Computed values

Task: estimate the r²SCAN+rVV10 result for Br3 Ru1 (P6_3/mcm).
Answer: isochoric heat capacity (50 K) 37.2 J/(mol K), isochoric heat capacity (100 K) 68.8 J/(mol K), isochoric heat capacity (200 K) 89.6 J/(mol K), isochoric heat capacity (298 K) 94.8 J/(mol K), isochoric heat capacity (600 K) 98.4 J/(mol K) and isochoric heat capacity (1000 K) 99.2 J/(mol K)

Q: What does r²SCAN+U give for Ge4 Mn2 O12 Zr1 (P4/nbm)?
A: The isochoric heat capacity (50 K) is 46 J/(mol K), the isochoric heat capacity (100 K) is 141 J/(mol K), the isochoric heat capacity (200 K) is 272 J/(mol K), the isochoric heat capacity (298 K) is 346 J/(mol K), the isochoric heat capacity (600 K) is 431 J/(mol K) and the isochoric heat capacity (1000 K) is 458 J/(mol K).

Task: estimate the DFT-r2SCAN result for layered perovskite Sr2IrO4.
Answer: isochoric heat capacity (50 K) 33.6 J/(mol K), isochoric heat capacity (100 K) 77.0 J/(mol K), isochoric heat capacity (200 K) 124.6 J/(mol K), isochoric heat capacity (298 K) 146.3 J/(mol K), isochoric heat capacity (600 K) 165.9 J/(mol K) and isochoric heat capacity (1000 K) 171.5 J/(mol K)

Q: What does r²SCAN+U give for ZrTiMoO6 (Pc)?
A: The isochoric heat capacity (50 K) is 18.0 J/(mol K), the isochoric heat capacity (100 K) is 61.2 J/(mol K), the isochoric heat capacity (200 K) is 133.2 J/(mol K), the isochoric heat capacity (298 K) is 170.1 J/(mol K), the isochoric heat capacity (600 K) is 207.9 J/(mol K) and the isochoric heat capacity (1000 K) is 217.8 J/(mol K).

Task: estimate the DFT-r2SCAN result for Mo1 P2 (Cmc2_1).
Answer: isochoric heat capacity (50 K) 4.5 J/(mol K), isochoric heat capacity (100 K) 23.1 J/(mol K), isochoric heat capacity (200 K) 51.0 J/(mol K), isochoric heat capacity (298 K) 62.1 J/(mol K), isochoric heat capacity (600 K) 71.4 J/(mol K) and isochoric heat capacity (1000 K) 73.5 J/(mol K)

Task: estimate the DFT-r2SCAN result for PbReO4Cl (Pmn21).
Answer: isochoric heat capacity (50 K) 56.0 J/(mol K), isochoric heat capacity (100 K) 90.3 J/(mol K), isochoric heat capacity (200 K) 122.5 J/(mol K), isochoric heat capacity (298 K) 138.6 J/(mol K), isochoric heat capacity (600 K) 161.0 J/(mol K) and isochoric heat capacity (1000 K) 168.7 J/(mol K)

Q: What does r²SCAN+rVV10 give for B1 I3 (P6_3/m)?
A: The isochoric heat capacity (50 K) is 54.8 J/(mol K), the isochoric heat capacity (100 K) is 69.2 J/(mol K), the isochoric heat capacity (200 K) is 80.8 J/(mol K), the isochoric heat capacity (298 K) is 87.6 J/(mol K), the isochoric heat capacity (600 K) is 95.6 J/(mol K) and the isochoric heat capacity (1000 K) is 98.4 J/(mol K).

Q: What does DFT-r2SCAN give for HgFe(SCN)4 (I-4)?
A: The isochoric heat capacity (50 K) is 91 J/(mol K), the isochoric heat capacity (100 K) is 157 J/(mol K), the isochoric heat capacity (200 K) is 225 J/(mol K), the isochoric heat capacity (298 K) is 260 J/(mol K), the isochoric heat capacity (600 K) is 302 J/(mol K) and the isochoric heat capacity (1000 K) is 325 J/(mol K).

Q: What does DFT-r2SCAN give for Ca1 F1 S2 Sc1 (P4/nmm)?
A: The isochoric heat capacity (50 K) is 18.5 J/(mol K), the isochoric heat capacity (100 K) is 59.0 J/(mol K), the isochoric heat capacity (200 K) is 98.5 J/(mol K), the isochoric heat capacity (298 K) is 111.5 J/(mol K), the isochoric heat capacity (600 K) is 121.0 J/(mol K) and the isochoric heat capacity (1000 K) is 123.5 J/(mol K).

Task: estimate the DFT-r2SCAN result for C2 Cu1 Na1 (P4/mmm).
Answer: isochoric heat capacity (50 K) 23.6 J/(mol K), isochoric heat capacity (100 K) 44.0 J/(mol K), isochoric heat capacity (200 K) 67.6 J/(mol K), isochoric heat capacity (298 K) 78.0 J/(mol K), isochoric heat capacity (600 K) 89.2 J/(mol K) and isochoric heat capacity (1000 K) 94.4 J/(mol K)

Task: estimate the r²SCAN+U result for Cs4 F12 Mn2 Pd1 (I4_1/amd).
Answer: isochoric heat capacity (50 K) 156 J/(mol K), isochoric heat capacity (100 K) 268 J/(mol K), isochoric heat capacity (200 K) 372 J/(mol K), isochoric heat capacity (298 K) 416 J/(mol K), isochoric heat capacity (600 K) 458 J/(mol K) and isochoric heat capacity (1000 K) 467 J/(mol K)

Q: What does r²SCAN+U give for Mn2 Nb1 O7 P1 (Cm)?
A: The isochoric heat capacity (50 K) is 35 J/(mol K), the isochoric heat capacity (100 K) is 89 J/(mol K), the isochoric heat capacity (200 K) is 158 J/(mol K), the isochoric heat capacity (298 K) is 197 J/(mol K), the isochoric heat capacity (600 K) is 246 J/(mol K) and the isochoric heat capacity (1000 K) is 263 J/(mol K).